Simulation summary

[GW (G₀W₀@r2SCAN)] ScCuBaTe2S (No. 63): VBM quasiparticle weight Z = 0.74, QP renormalization factor Z_CBM = 0.75
[PBEsol+DMFT] WMo2Se6 (P-6m2): largest local d moment surviving at long times in the paramagnet = 0.019 Bohr magnetons, largest instantaneous d-shell moment m_inst = 1.748 Bohr magnetons
[TM] Ta2W4C3N3 (P3m1): DOS within ~0.4 eV of EF = 0.245 states/eV per atom
[r2SCAN+rVV10] Cu2BiSe3 (No. 12): CIELAB lightness L* = 68, a* (CIELAB colour) = -1, b* value = -3, CIELAB chroma = 3
[DFT (r2SCAN)] Ga4Rh3Ni (No. 69): density of states at the Fermi level = 0.37 per eV per atom
[r2SCAN+rVV10] Sn2ZnBaS6 (No. 15): formation energy = -0.9 eV atom⁻¹
[DFT (r2SCAN)] Li2Cd3Se4O12 (No. 2): conduction-band effective mass at 15° to the b direction = 1.5 m_0, electron mass in a direction 9° away from the perpendicular to the b–c plane = 1.9 m_0, effective electron mass at 3° to the c direction = 2.9 m_0
[DFT (r2SCAN)] Mg9Si5 (No. 148): energy above hull (E_hull) = 69 meV/atom, cohesive energy per atom = 2.89 eV atom⁻¹, volumetric mass density = 2.18 g cm⁻³
[hybrid DFT (HSE06)] In4GeS4 (No. 205): computed energy band gap = 2.0 eV
[MACE-MPA-0 (machine-learned potential)] Pd5YInAsP (No. 99) (remark: without LO-TO splitting): ω_max(Γ) = 292 cm-1
[r2SCAN with HSE06 band edges] Ga7AlP8 (F-43m), P on Ga's site, site 4a at 0 0 0: full width at half maximum of the emission band at 300 K for hole capture at charge 0 = 0.26 eV
[DFT (r2SCAN)] Nb3SeS3 (No. 176): cell volume per atom = 21 Å³/atom